Compound & Symmetry & Functional & Remark & Result \\
\hline
In2PBr & #160 & PET-OMAD-S+D3(BJ) (machine-learned potential) & - & cell volume V (hexagonal axes) 358.4 Å³; number of formula units Z 3; volume per atom 29.87 Å³ \\
PtTl2F6 & #164 & r2SCAN+rVV10 & - & volume of the unit cell (9 atoms) 141.0 Å³ \\
ordered Zn0.25Hg0.75S & #8 & Stillinger-Weber (force field) & - & unit cell volume 379.8 Å³; number of atoms in the cell 16 \\
SnBe2SiN4 & #40 & SevenNet-0+D3(BJ) (machine-learned potential) & - & volume of the conventional unit cell 306.6 Å³; number of atoms in the cell 32; volume per atom 9.581 Å³ \\
Al4NPAs2 & #160 & PBEsol & - & unit cell volume (hexagonal axes, Z = 3) 453.3 Å³ \\
InAl & Pm & PET-OMat-S (machine-learned potential) & doubtful: it relaxed to a cell whose proportions differ from the given one's by over 8% & unit cell volume 180.7 Å³; number of atoms in the cell 8 \\
Mo6W3Nb & #11 & r²SCAN & - & conventional cell volume (20 atoms) 318.4 Å³ \\
TaTl2NaSe4 & #121 & PET-OMat-S (machine-learned potential) & - & unit-cell volume (16 atoms) 491.1 Å³ \\
SrTaO2 & C2/m & PET-OMat-S (machine-learned potential) & - & unit cell volume (Z = 2) 107.3 Å³ \\
In5AgLa & #123 & PBEsol & - & volume of the conventional unit cell 174.7 Å³; number of atoms in the cell 7; volume per atom 24.95 Å³ \\
zinc-blende CdTe & F-43m & r2SCAN+D4 & - & unit cell volume 278.7 Å³; number of atoms in the cell 8 \\
Mg13TlPb5 & P3m1 & PBEsol & - & unit cell volume (Z = 1) 490.0 Å³ \\
WC-type TaC & P-6m2 & SCAN & - & unit-cell volume 22.72 Å³; number of formula units Z 1; volume per atom 11.36 Å³ \\
α-PbF2 & #62 & PBEsol & - & unit-cell volume (Z = 4) 189.7 Å³ \\
Ba2Sr2HfZr3O12 & P4mm & PBEsol & - & conventional cell volume (20 atoms) 286.1 Å³ \\
Mo6Ta6Mg4Ge2C9 & #12 & r2SCAN-L & - & cell volume (54 atoms) 736.0 Å³; volume per atom 13.63 Å³ \\
Al4NiCe2Ge2 & #139 & r²SCAN & - & unit cell volume (Z = 2) 350.8 Å³ \\
PdIn5 & P4/mmm & r2SCAN+rVV10 & - & volume of the unit cell 147.9 Å³; number of atoms in the cell 6; volume per atom 24.64 Å³ \\
Sn2Ru4TaLu & #141 & r²SCAN & - & unit cell volume (Z = 4) 526.4 Å³ \\
PbCsO6I & #149 & LAK & - & unit cell volume (9 atoms) 174.7 Å³; volume per atom 19.41 Å³ \\
Fe3Si3P & #62 & PBE & - & cell volume 339.9 Å³; number of formula units Z 4 \\
MnInO5As & #9 & r2SCAN+U+rVV10 & - & unit cell volume (64 atoms) 832.0 Å³ \\
Na2HgGeS4 & I-42m & PBEsol & - & unit cell volume 399.6 Å³; number of formula units Z 2 \\
Ag3LaBa2O6 & #123 & PBEsol & - & unit cell volume (12 atoms) 206.8 Å³ \\
AgGdLi8 & #123 & r²SCAN & - & volume of the conventional unit cell 426.6 Å³; number of atoms in the cell 20 \\
Li6Po2Se & #139 & r²SCAN & - & volume of the unit cell 406.8 Å³; number of formula units Z 2 \\
TiSiN2O & Cc & PBEsol & - & cell volume (20 atoms) 281.8 Å³ \\
V2Hf3Se9Te & #156 & rVV10 & - & conventional cell volume (15 atoms) 367.0 Å³ \\
Cd3STe2 & Imm2 & PBEsol & - & conventional cell volume 369.1 Å³; number of atoms in the cell 12 \\
MoNbTe3 & #11 & PBE & - & unit cell volume 239.6 Å³; number of formula units Z 2 \\
Al5PtCo4 & #123 & HSE06 & - & conventional cell volume (Z = 1) 117.7 Å³ \\
PbCsBr3 & #167 & HSE06 & - & volume of the unit cell (hexagonal axes, 30 atoms) 1246 Å³ \\